Computed values

Formula & Symmetry & Functional & Remark & Result \\
\hline
BaSrLa2Au8 & Immm & HSE06 & - & unit-cell volume 628.7 Å³; number of formula units Z 2; volume per atom 26.20 Å³ \\
InAlP$_2$ & Pmm2 & MS1 & - & volume of the conventional unit cell 277.9 Å³; number of formula units Z 3; volume per atom 23.16 Å³ \\
α-manganese monoarsenide & - & r2SCAN & - & unit cell volume 69.36 Å³; number of atoms in the cell 4 \\
HfSi$_7$ & Fm$\bar{3}$m & PET-OMat-S (machine-learned potential) & - & cell volume (32 atoms) 485.4 Å³ \\
NaCl-type zinc polonide & - & LDA & - & cell volume V 195.7 Å³; number of formula units Z 4 \\
CuAl2-type Ta$_2$Ni & I4/mcm & EAM (force field) & - & unit-cell volume (12 atoms) 185.2 Å³ \\
Al$_3$PBi$_2$ & P3m1 & r2SCAN & - & unit cell volume 335.2 Å³; number of formula units Z 2; volume per atom 27.93 Å³ \\
Ta$_4$Ti$_5$ & I4/mmm & HSE06 & - & unit cell volume 318.3 Å³; number of formula units Z 2 \\
Ti$_4$CuAg$_5$ & Amm2 & HISS & doubtful & cell volume V (Z = 2) 346.1 Å³ \\
BeHg$_2$ZnTe$_4$ & R3m & r2SCAN & - & cell volume V (hexagonal axes, Z = 3) 730.1 Å³ \\
SrHgO$_2$ & R$\bar{3}$m & HSE06 & - & cell volume V (hexagonal axes, 12 atoms) 244.6 Å³ \\
B$_2$NAs & Pmn2$_1$ & r2SCAN & - & unit cell volume (Z = 2) 76.35 Å³; volume per atom 9.544 Å³ \\